{"formula": "PdPtSbO₆", "sg": "C2/c", "xc": "r2SCAN shifted to the HSE06 gap", "computed excess of the optical onset over the energy gap [eV]": 0.12, "direct absorption edge (α = 10 μm⁻¹) [eV]": 1.58, "linear absorption coefficient (direct transitions, 589 nm) [per μm]": 36, "ideal solar conversion efficiency of a 0.5 micron thick PV cell without phonon-assisted absorption [%]": 29.1}
{"formula": "BaSnS2", "sg": "P21/m", "xc": "r2SCAN+rVV10 shifted to the HSE06 gap", "computed excess of the optical onset over the energy gap [eV]": 0.05, "direct absorption edge (α = 10 μm⁻¹) [eV]": 2.57, "linear absorption coefficient (direct transitions, 589 nm) [per μm]": 5.7, "ideal solar conversion efficiency of a 0.5 micron thick PV cell without phonon-assisted absorption [%]": 31.9}